DFT results

| crystal | space group | theory | V/N [Å³/atom] |
|---|---|---|---|
| LaPtSi | I41md | r²SCAN | 22.2 |
| AgMg2GaS4 | Pmn21, orthorhombic | r²SCAN | 22.2 |
| CaEu5Zn4Ga2 | I4/mmm | r²SCAN | 25.7 |
| LiScRhPt | F-43m | WC | 14.7 |